DFT results

Crystal & Space group & System & Functional & Remark & Result & experiment \\
\hline
Ca2Cu5Si3 & Ibam & - & r²SCAN & - & nearest-neighbour bond length d(Cu–Si) 2.34 angstrom; nearest-neighbour bond length d(Ca–Cu) 2.95 angstrom & - \\
Pb$_{2}$Sb$_{2}$S$_{5}$ & Pnma & - & r²SCAN+rVV10 & - & elastic constant C$_{44}$ 18.3 GPa; elastic constant C$_{55}$ 13.4 GPa; elastic constant C$_{66}$ 13.3 GPa & - \\
La$_{3}$Pt$_{2}$Sn$_{4}$ & C2/m & - & r²SCAN & - & g(E$_{F}$) 0.59 per eV per atom & - \\
ZrTi$_{6}$Ge$_{4}$ & R$\bar{3}$m & - & WC & doubtful: it includes the strain energy of another functional's geometry & enthalpy of formation -0.67 eV/atom & - \\
α-Al2O3 & R-3c & Y on Al's site next to a vacancy of O & PBE0 & - & association energy ((Y$_{\mathrm{Al}}$-Va$_{\mathrm{O}}$)$^{••}$ from Y$_{\mathrm{Al}}^{×}$ + Va$_{\mathrm{O}}^{••}$, energy released on pairing) 0.96 eV; association energy ((Y$_{\mathrm{Al}}$-Va$_{\mathrm{O}}$)$^{•}$ from Y$_{\mathrm{Al}}^{×}$ + Va$_{\mathrm{O}}^{•}$, energy released on pairing) 1.07 eV; association energy ((Y$_{\mathrm{Al}}$-Va$_{\mathrm{O}}$)$^{×}$ from Y$_{\mathrm{Al}}^{×}$ + Va$_{\mathrm{O}}^{×}$, energy released on pairing) 0.83 eV; association energy ((Y$_{\mathrm{Al}}$-Va$_{\mathrm{O}}$)′ from Y$_{\mathrm{Al}}^{×}$ + Va$_{\mathrm{O}}$′, energy released on pairing) 1.82 eV; association energy ((Y$_{\mathrm{Al}}$-Va$_{\mathrm{O}}$)′′ from Y$_{\mathrm{Al}}^{×}$ + Va$_{\mathrm{O}}$′′, energy released on pairing) 1.83 eV & - \\
Ti$_{4}$Mo$_{3}$Pd & Pmmm & - & r²SCAN & - & mean atomic volume 15.6 Å³ per atom & - \\
CdHgTe2 & Pmn21 & - & PET-OMat-S (machine-learned potential) & - & mean atomic volume 36.7 Å³ per atom & - \\
Sr$_{3}$Pd$_{3}$Ga$_{8}$ & C2/m & - & r²SCAN & - & perceptual lightness L* 83; a* coordinate in CIELAB color space -1; yellowness (b*) 5; colour coordinate C* (CIELAB) 5 & - \\
Mg$_{8}$AuGa$_{2}$ & Immm & - & r²SCAN & - & perceptual lightness L* 89; a* coordinate in CIELAB color space -1; yellowness (b*) -1; colour coordinate C* (CIELAB) 1 & - \\
KTaO3 & Pm-3m & - & rVV10 & - & longitudinal velocity of sound 7.22 km s⁻¹; transverse speed of sound 4.24 km s⁻¹; T$_{D}$ 588 K & Debye temperature 311 K (single crystal) \\
Pt$_{5}$Zn$_{2}$Al(100) & Pbam & 10.8 Å thick film & r²SCAN+SOC & - & DOS within ~0.2 eV of E$_{F}$ 0.461 states/eV per atom & - \\
In$_{3}$BAs$_{3}$Sb & Pmm2 & - & HSE & - & enthalpy of formation -0.03 eV/atom & - \\
C$_{11}$H$_{17}$NO$_{3}$ & P1 & - & HSE & - & calculated bandgap energy 5.77 eV & - \\
Nb$_{3}$MnRh$_{4}$ & Pmma & - & r²SCAN & - & enthalpy of formation -0.44 eV/atom & - \\
Ca$_{7}$Sb$_{3}$N$_{2}$(001) & I4/mmm & - & r²SCAN+rVV10 & - & γ$_{surf}$ 0.52 J/m2 & - \\
Li$_{3}$InAs$_{2}$ & Ibam & - & r²SCAN & - & energy offset between the first and second valence bands 0.00 eV & - \\
CsNiO$_{2}$ & C2/c & - & r²SCAN+U & - & enthalpy of formation -1.22 eV/atom & - \\
α-GeTe & R3m & interstitial Na, in the growth that favours it most & r²SCAN+rVV10 with HSE06 band edges & - & ΔE$_{f}$(q = +1) with the Fermi energy at the VBM 1.76 eV; ΔE$_{f}$(q = 0) with the Fermi energy at the VBM 2.49 eV & - \\
In$_{7}$Sb & Fm$\bar{3}$m & - & r²SCAN & - & average Bader charge of In 0.07 e; average Bader charge of Sb -0.52 e & - \\
CaAg8Zn4 & I4/mmm & - & r²SCAN & - & real part of the relative permittivity at 633 nm -20; imaginary permittivity ε″ at 633 nm 11 & - \\
Sc$_{2}$WO$_{6}$ & P4$_{2}$/mnm & vacant tungsten site (Va$_{\mathrm{W}}$) & r²SCAN with HSE06 band edges & - & (2-/-) double acceptor level above the valence band 1.49 eV; (2-/-) double acceptor level below the conduction band 2.44 eV; (4-/2-) transition level above the valence band 1.72 eV; (4-/2-) transition level below the conduction band 2.21 eV; (6-/4-) transition level above the valence band 2.66 eV; (6-/4-) transition level below the conduction band 1.27 eV & - \\
ordered Mg$_{0.2}$Zn$_{0.8}$O & P3m1 & temperature: 600 K & r²SCAN & - & median mean free path of heat-carrying phonons 29 nm; median group velocity of heat-carrying phonons 2.8 km s⁻¹; κ-weighted median phonon relaxation time 12 ps & - \\
Y$_{4}$Mg$_{3}$ & I4/mmm & - & r²SCAN & - & reflectivity (450 nm) 62 %; reflectivity (550 nm) 59 %; reflectivity (633 nm) 54 %; reflectivity (650 nm) 54 % & - \\
SiAsSe3 & R-3 & - & HSE & - & optical permittivity ε$_{opt}$ 7.87; refractive index n 2.80; n$_{max}$ − n$_{min}$ 0.681; optical reflectivity at photon energies below E$_{g}$ 0.225; electronic contribution to the polarizability 21.4 Å³ per formula unit & - \\
V3S4 & C2/m & (20-1) surface, ending in S over VS & r²SCAN & - & work function φ 4.87 eV & - \\
Ca(OH)Cl & P63mc & - & r²SCAN & - & total (electronic + ionic) dielectric constant 6.7 & - \\
CuZn2SnSe4 & I-42m & - & r²SCAN+rVV10 & - & reflectivity (450 nm) 27 %; reflectivity (550 nm) 23 %; reflectivity (633 nm) 26 %; reflectivity (650 nm) 27 % & - \\
ordered MgS$_{0.5}$Se$_{0.5}$ & P$\bar{4}$m2 & biaxial ε$_{∥}$ = +1.5%, (100) plane & M05 & - & calculated lowest direct band-gap energy E$_{dir}$ 5.125 eV & - \\
Ag$_{2}$MgGeS$_{4}$ & I$\bar{4}$ & - & r²SCAN & - & elastic constant C$_{11}$ 75.6 GPa; elastic constant C$_{12}$ 53.7 GPa; elastic constant C$_{13}$ 53.9 GPa; elastic constant C$_{33}$ 72.7 GPa; elastic constant C$_{44}$ 19.7 GPa; elastic constant C$_{66}$ 25.6 GPa & - \\
KCuO & I4/mmm & - & r²SCAN with spin–orbit coupling & The undoped crystal's own electrons and holes change the coefficient by 10 μV/K or more up to 10¹⁸ per cm³ at 900 K, and the second set's often at heavier doping and lower temperature too. Those values hang on the gap, and on giving electrons and holes the same relaxation time. r2SCAN usually makes a gap too narrow; The holes are so heavy that they may hop rather than move in bands, which the calculation assumes & thermopower S (undoped, a direction, 900 K) -963 μV K⁻¹; S$_{c}$ (undoped, 900 K) -287 μV K⁻¹ & - \\
ordered Ta$_{0.1}$Nb$_{0.9}$ & P4/mmm & - & r²SCAN & - & maximum ρλ over the transport axes 5.67 ×10⁻¹⁶ Ω m² & - \\
scheelite cerium niobate & - & - & r²SCAN+U & - & number of 2p electrons per oxygen atom in filled states 4.8; DOS-weighted average of E − E$_{VBM}$ over occupied O 2p states -4.78 eV & - \\